Computed values

| formula | symmetry | functional | remark | result |
|---|---|---|---|---|
| calcite-type InBO₃ | - | PBE | - | cell volume (hexagonal axes, 30 atoms) 326.3 Å³ |
| W3Ru | Immm | r²SCAN | - | cell volume 123.4 Å³; number of formula units Z 2 |
| Pb₂ZrTiO₆ | P4/mmm | PBEsol | doubtful | cell volume 131.9 Å³; number of atoms in the cell 10 |
| CaO2 | C2/c | r²SCAN+D4 | - | cell volume (12 atoms) 146.5 Å³ |
| Co₃(AsO₄)₂ | P1̄ | r²SCAN+U | - | cell volume (Z = 1) 158.6 Å³; volume per atom 12.20 Å³ |
| LiSmB₄O₈ | P2₁2₁2 | r²SCAN+rVV10 | - | cell volume (28 atoms) 287.8 Å³ |
| YVNi₂Sn₂ | R3m | r²SCAN | - | cell volume (hexagonal axes, 18 atoms) 340.1 Å³ |
| Sr₅Pd₂Ag₂ | Cmce | r²SCAN | - | cell volume (36 atoms) 1124 Å³; volume per atom 31.23 Å³ |
| scheelite-type BaWO₄ | I4₁/a | LDA | - | cell volume (Z = 4) 378.8 Å³ |
| PtZn₃ | I4/mmm | r²SCAN | - | cell volume 111.8 Å³; number of formula units Z 2; volume per atom 13.97 Å³ |
| NaCuF₄ | P4/mbm | r²SCAN | - | cell volume 146.2 Å³; number of atoms in the cell 12; volume per atom 12.18 Å³ |
| Li2WF6 | P312 | PBEsol | - | cell volume (9 atoms) 99.79 Å³ |
| AlBP₂ | P3m1 | PBEsol | - | cell volume (4 atoms) 63.03 Å³ |
| YScCTe | P6₃mc | mBEEF | - | cell volume 163.0 Å³; number of atoms in the cell 8; volume per atom 20.38 Å³ |
| Co₃Zn₄ | R3̄m | r²SCAN+rVV10 | doubtful: the cells may differ in a second way, such as a distortion that only some of them made, so their differences needn't come from the stated change | cell volume (hexagonal axes) 257.6 Å³; number of atoms in the cell 21 |
| Li₅GaS₄ | P2₁/m | r²SCAN | - | cell volume (Z = 2) 335.4 Å³ |
| MgAg₂Cu | I4̄m2 | r²SCAN+rVV10 | - | cell volume 125.8 Å³; number of atoms in the cell 8 |
| ScPd₆Sb₂ | C2/m | r²SCAN | - | cell volume 302.4 Å³; number of atoms in the cell 18; volume per atom 16.80 Å³ |
| KBiHf₂O₆ | P4/mmm | MACE-MPA-0 (machine-learned potential) | - | cell volume 140.7 Å³; number of formula units Z 1 |
| Sr(OH)₂ | Pnma | HSE06+D3 | - | cell volume (20 atoms) 225.0 Å³ |
| Li₂Be₂O₃ | C2/c | r²SCAN | - | cell volume 405.4 Å³; number of formula units Z 8; volume per atom 7.240 Å³ |
| PdCu₂Ga₂ | C2/m | r²SCAN | - | cell volume (Z = 2) 134.4 Å³ |
| LaRhTeO₆ | P3̄1c | r²SCAN | - | cell volume (Z = 2) 247.0 Å³ |
| Co4NiRuCu2 | P2/m | PET-OMat-S (machine-learned potential) | - | cell volume (8 atoms) 92.56 Å³ |